Simulation summary

Task: estimate the PET-OMAD-S (machine-learned potential) result for SrCd2SnSi (strontium cadmium tin silicide) (space group I4mm).
Answer: unit cell volume (10 atoms) 244.5 Å³

Task: estimate the DFT-PBEsol result for Cd2SSe (space group P3m1).
Answer: unit cell volume 105.9 Å³, number of atoms in the cell 4 and volume per atom 26.48 Å³

Task: estimate the r2SCAN+rVV10 result for CsGeCl3 (space group P212121).
Answer: unit cell volume 624.6 Å³ and number of atoms in the cell 20

Task: estimate the DFT-r2SCAN result for BaLu2Se4 (barium lutetium selenide) (space group Fd-3m).
Answer: unit cell volume (56 atoms) 1826 Å³

Q: What does DFT (LDA) give for ZrPt2S5Se (space group P3m1)?
A: The unit cell volume (9 atoms) is 168.8 Å³ and the volume per atom is 18.75 Å³.

Q: What does DFT-PBEsol give for MgCdCo4O6 (magnesium cadmium cobalt oxide) (space group Cm) (remark: not the ground state)?
A: The unit cell volume (24 atoms) is 286.4 Å³ and the volume per atom is 11.93 Å³.

Task: estimate the SevenNet-l3i5+D3(BJ) (machine-learned potential) result for As2O3 (space group R3m).
Answer: unit cell volume (hexagonal axes) 279.9 Å³, number of formula units Z 3 and volume per atom 18.66 Å³

Task: estimate the r2SCAN+rVV10 result for MgCd2Sb6 (magnesium cadmium antimonide) (space group F222).
Answer: unit cell volume (Z = 8) 2249 Å³ and volume per atom 31.24 Å³